First-principles data

We ran r2SCAN meta-GGA on NbNiP (space group Pnma, #62) and found that its mean phonon frequency is 240 cm-1, its Debye temperature of the mean phonon frequency is 460 K, its widest phonon gap is 65 cm-1, its zero point energy is 44.6 meV/atom and its isochoric specific heat at 298 K is 0.362 J/(g K). When BiF₅ (space group I4/m, #87) is calculated with r2SCAN+rVV10, the mean phonon frequency (Bi) is 148 cm-1 and the mean phonon frequency (F) is 286 cm-1. We ran r2SCAN meta-GGA on Rb₃PdH₅ (space group P4/mbm, #127) and found that its mean phonon frequency (Rb) is 65 cm-1, its mean phonon frequency (Pd) is 103 cm-1 and its mean phonon frequency (H) is 894 cm-1. We ran r2SCAN meta-GGA on ZnP (space group P1̄, #2) and found that its mean phonon frequency is 210 cm-1, its Debye temperature of the mean phonon frequency is 404 K, its widest phonon gap is 68 cm-1, its zero point energy is 39.1 meV/atom and its isochoric specific heat at 298 K is 0.465 J/(g K). We ran r2SCAN meta-GGA on WNiP₂ (space group P6₃/mmc, #194) and found that its mean phonon frequency (W) is 152 cm-1, its mean phonon frequency (Ni) is 187 cm-1 and its mean phonon frequency (P) is 348 cm-1. We ran r2SCAN meta-GGA on ilmenite-type LiAsO₃ and found that its mean phonon frequency (Li) is 346 cm-1, its mean phonon frequency (As) is 321 cm-1 and its mean phonon frequency (O) is 516 cm-1. When beta-CdP₂ is calculated with r2SCAN meta-GGA, the mean phonon frequency (Cd) is 100 cm-1 and the mean phonon frequency (P) is 301 cm-1. When CsCr(CO3)2 (space group R-3) is calculated with r2SCAN+U, the mean phonon frequency (Cs) is 64 cm-1, the mean phonon frequency (Cr) is 309 cm-1, the mean phonon frequency (C) is 1005 cm-1 and the mean phonon frequency (O) is 531 cm-1. We ran r2SCAN meta-GGA on KSrAsO4·8H2O (space group I41md) and found that its mean phonon frequency (K) is 133 cm-1, its mean phonon frequency (Sr) is 128 cm-1, its mean phonon frequency (H) is 1700 cm-1, its mean phonon frequency (As) is 319 cm-1 and its mean phonon frequency (O) is 388 cm-1. We ran r2SCAN+rVV10 on MnAsS₄ (space group C2/m, #12) and found that its mean phonon frequency (Mn) is 241 cm-1, its mean phonon frequency (As) is 168 cm-1 and its mean phonon frequency (S) is 249 cm-1. When Na2UF6 (space group P-3) is calculated with r2SCAN+U, the mean phonon frequency (Na) is 168 cm-1, the mean phonon frequency (U) is 134 cm-1 and the mean phonon frequency (F) is 269 cm-1. When GaSe (space group P-6m2) is calculated with r2SCAN+rVV10, the mean phonon frequency (Ga) is 173 cm-1 and the mean phonon frequency (Se) is 155 cm-1. When BaHo2O4 (space group Pnma) is calculated with r2SCAN meta-GGA, the mean phonon frequency (Ba) is 115 cm-1, the mean phonon frequency (Ho) is 140 cm-1 and the mean phonon frequency (O) is 370 cm-1. When Nb₄Co₂C (space group Fd3̄m, #227) is calculated with r2SCAN meta-GGA, the mean phonon frequency (Nb) is 187 cm-1, the mean phonon frequency (Co) is 173 cm-1 and the mean phonon frequency (C) is 599 cm-1. We ran r2SCAN+rVV10 on KSmS₂ (space group R3̄m, #166) and found that its mean phonon frequency (K) is 129 cm-1, its mean phonon frequency (Sm) is 110 cm-1 and its mean phonon frequency (S) is 217 cm-1. We ran r2SCAN+U on NiCrO₄·H₂O (space group C2/c, #15) and found that its mean phonon frequency (Ni) is 213 cm-1, its mean phonon frequency (Cr) is 450 cm-1, its mean phonon frequency (O) is 449 cm-1 and its mean phonon frequency (H) is 1693 cm-1.